Calculated properties

With r2SCAN, we obtain for vanadium hopping between interstitial positions in polar orthorhombic HfO2 (q=+5) a migration barrier (along [0 0 1]) of 2.07 eV, a upper bound on the migration barrier (within the (0 1 0) plane) of 2.58 eV and a upper bound on the migration barrier (in all three dimensions) of 2.81 eV.
With RPA+ on HSE06's orbitals, we obtain for Ti hopping between interstitial positions in 4H-SiC (q=+2, unpaired electrons: 2) (remark: this method missed its lab check) a migration barrier (within the (0 0 1) plane) of 3.27 eV.
With r2SCAN, we obtain for Au hopping between interstitial positions in rutile TiO2 (q=+1) (remark: this method missed its lab check) a migration barrier (along [0 0 1]) of 0.70 eV.
With r2SCAN on a learned potential's paths, we obtain for migration of the Zn vacancy in clinopyroxene ZnSiO3 (ion charge: 2, path: the easiest) a migration barrier of 0.74 eV.
With HSE06, we obtain for migration of the O vacancy in rutile GeO2 (q=+2) (remark: not checked against measurements) a migration barrier (one hop, over the second shortest distance, 2.68 Å) of 1.72 eV.
Calculations on vanadium hopping between interstitial positions in zincblende ZnTe (q=+2, unpaired electrons: 3) with r2SCAN (remark: The search reached its limit of time before it had tried every likely hop, so a lower path is likelier than usual) yield a migration barrier (in all three dimensions) of 1.41 eV.
Calculations on As migration by the interstitial mechanism in ZnO (wurtzite, charge +3) with HSE06 (remark: In r2SCAN a form with the displaced host atom further from the guest, or the host further rearranged, lies up to 0.4 eV below the lowest compact form; this method missed its lab check) yield a migration barrier (within the (0 0 1) plane) of 1.05 eV.
With RPA+ on HSE06's orbitals, we obtain for diffusion of the Mg_In-Vac_In complex in bixbyite In2O3 (q=-4) (remark: The guest and the vacancy have formal charges of one sign, so they may repel, and be kept together only by the definition; this method missed its lab check) a migration barrier (in all three dimensions) of 2.02 eV.